Computed values

[r2SCAN meta-GGA] tetragonal scandium indium sulfide Sc8InS4 [I4/m]: phonon-limited resistivity at 300 K = 54.0 μΩ cm
[r2SCAN meta-GGA] Sc2AuAl3 [Pmm2]: interband ε2 (3 eV) = 13, interband ε2 (5 eV) = 9.4
[r2SCAN meta-GGA] tetragonal magnesium platinum indium phosphide MgPt7In2P2 [I4/mmm]: mean Bader basin volume (Mg) = 5.0 Å³, mean Bader basin volume (Pt) = 20.9 Å³, mean Bader basin volume (In) = 19.6 Å³, mean Bader basin volume (P) = 14.8 Å³
[r2SCAN meta-GGA] tetragonal Y-Pt-Zn compound Y4PtZn3 [P4/mmm]: width of hyperbolic range = 0.00 eV, mean interband ε2 from 800 to 2500 nm = 27
[HSE06 with spin–orbit coupling] BaVO2(AsO4) [P21/c], holes: Seebeck coefficient at 900 K (doping 1e+18 per cm³) = 779 μV/K, Seebeck coefficient at 900 K (doping 1e+19 per cm³) = 581 μV/K, Seebeck coefficient at 900 K (doping 1e+20 per cm³) = 382 μV/K, Seebeck coefficient at 900 K (doping 1e+21 per cm³) = 183 μV/K
[r2SCAN meta-GGA] trigonal sodium aluminum sulfide NaAlS2 [P-3m1]: shear modulus (Hill average) = 41.72 GPa, Young's modulus (Hill average) = 103.3 GPa, elastic constant C11 = 147.8 GPa, elastic constant C12 = 46.13 GPa, elastic constant C13 = 21.45 GPa
[r2SCAN meta-GGA] tetragonal Mn-Fe-Co compound MnFe6Co [P4/mmm]: formation energy = -0.02 eV/atom
[r2SCAN with spin–orbit coupling] rhombohedral strontium aluminum antimonide SrAl2Sb2 [R-3m] (remark: The undoped crystal's own electrons and holes change the coefficient by 10 μV/K or more up to 10¹⁸ per cm³ at 300 K, up to 10¹⁹ at 600 K and up to 10¹⁹ at 900 K, and the second set's often at heavier doping and lower temperature too. Those values, of which some even have their sign reversed, hang on the gap, and on giving electrons and holes the same relaxation time. r2SCAN usually makes a gap too narrow. HSE06 gives these bands a gap of 0.29 eV): undoped conductivity over relaxation time (a, 300 K) = 0.23 ×10¹⁸ per Ω m s, undoped conductivity over relaxation time (a, 600 K) = 1.5 ×10¹⁸ per Ω m s, undoped conductivity over relaxation time (a, 900 K) = 3.7 ×10¹⁸ per Ω m s, undoped conductivity over relaxation time (c, 300 K) = 0.32 ×10¹⁸ per Ω m s, undoped conductivity over relaxation time (c, 600 K) = 1.9 ×10¹⁸ per Ω m s, undoped conductivity over relaxation time (c, 900 K) = 4.4 ×10¹⁸ per Ω m s
[r2SCAN meta-GGA] monoclinic La-Ru-Cu compound La2RuCu [P21/m]: quadrupole coupling size (Cu) = 29.5 MHz, highest NQR line (Cu) = 14.8 MHz
[r2SCAN+rVV10] MgPdF6 (11-20)/tetragonal GeO2 (100) interface: work of separation = 0.62 J/m², shortest distance across = 2.00 Å, interface dipole = -0.26 eV
[r2SCAN meta-GGA] monoclinic Nb-W-Mo compound Nb3W4Mo4 [C2/m]: formation energy = -0.07 eV/atom
[r2SCAN meta-GGA] tetragonal Sc-Pd-Cu compound Sc4Pd3Cu [P4/mmm], (100) slab, outermost layer a half-occupied layer of Sc, subsurface Pd3Cu: mean surface energy = 1.80 J/m², mean tensile surface stress averaged over directions = 0.8 N/m
[perturbation theory (r2SCAN)] trigonal copper zinc titanium telluride Cu2ZnTiTe4 [P31], temperature: 900, bands: hse06, carriers: holes, doping: 19: electronic permittivity, as AMSET was given it = 8.4
[r2SCAN meta-GGA] triclinic Al2 Cs2 O9 P2 [P-1]: formation energy = -2.79 eV/atom
[r2SCAN meta-GGA] hexagonal Y-Zn-In compound Y2ZnIn3 [P63/mmc]: states at the Fermi level per eV per atom of its element (Y 4d) = 0.75, states at the Fermi level per eV per atom of its element (Zn 3d) = 0.012, states at the Fermi level per eV per atom of its element (In 5s) = 0.016, states at the Fermi level per eV per atom of its element (In 5p) = 0.28
[r2SCAN meta-GGA] tetragonal scandium ruthenium silicide ScRu2Si2 [I4/mmm]: volume = 15.7 Å³/atom